{"compound": "LaZrNO2", "space_group": "Pmma", "method": "r2SCAN", "volume of the conventional unit cell (Z = 2) [Å³]": 144.5}
{"compound": "Ga3PAs2", "space_group": "Imm2", "method": "PBEsol", "unit-cell volume [Å³]": 261.1, "number of formula units Z": 2, "volume per atom [Å³]": 21.76}
{"compound": "C15 CaNi2", "space_group": "Fd-3m", "method": "r2SCAN", "volume of the conventional unit cell (Z = 8) [Å³]": 361.0, "volume per atom [Å³]": 15.04}
{"compound": "trigonal TiO2", "space_group": "P3_121, No. 152", "method": "rigid-ion Morse (force field)", "volume of the unit cell [Å³]": 172.7, "number of atoms in the cell": 9, "volume per atom [Å³]": 19.19}
{"compound": "Ba6ZrO8", "space_group": "Fm-3m", "method": "r2SCAN", "unit cell volume (60 atoms) [Å³]": 1251}
{"compound": "wurtzite CdTe", "method": "r2SCAN", "cell volume V (Z = 2) [Å³]": 141.2, "volume per atom [Å³]": 35.29}
{"compound": "In3GaAl2N6", "space_group": "P3m1", "method": "r2SCAN", "unit-cell volume (Z = 1) [Å³]": 157.6}
{"compound": "cubic Sr2MgOsO6", "space_group": "Fm-3m, No. 225", "method": "PET-OMat-S (machine-learned potential)", "unit cell volume (Z = 4) [Å³]": 506.2}
{"compound": "tetragonal Bi2O2Se", "space_group": "I4/mmm, No. 139", "method": "PET-MAD-S 1.6 (machine-learned potential)", "unit cell volume [Å³]": 185.6, "number of atoms in the cell": 10, "volume per atom [Å³]": 18.56}
{"compound": "tetragonal ZrVNi2Ge4", "space_group": "P4mm, No. 99", "method": "HSE06", "remark": "doubtful", "cell volume V [Å³]": 120.9, "number of formula units Z": 1}
{"compound": "tetragonal InAl2P2Sb", "space_group": "I-4m2, No. 119", "method": "PBE", "unit cell volume [Å³]": 308.1, "number of formula units Z": 2}
{"compound": "Ge2ClF7", "space_group": "Cm", "method": "r²SCAN+D4", "volume of the unit cell [Å³]": 348.2, "number of formula units Z": 2}
{"compound": "hexagonal CaPb2", "space_group": "P6_3/mmc, No. 194", "method": "rSCAN", "cell volume V [Å³]": 194.5, "number of atoms in the cell": 6}
{"compound": "hexagonal Sc2InC", "space_group": "P6_3/mmc, No. 194", "method": "PBEsol", "remark": "doubtful", "unit cell volume [Å³]": 143.9, "number of formula units Z": 2}
{"compound": "tetragonal CaRuN", "space_group": "P4_2/mmc, No. 131", "method": "PBEsol", "unit cell volume [Å³]": 92.29, "number of formula units Z": 2, "volume per atom [Å³]": 15.38}
{"compound": "tetragonal Cd3Hg2SeTe4", "space_group": "I-4m2, No. 119", "method": "PBEsol", "unit cell volume [Å³]": 662.9, "number of formula units Z": 2}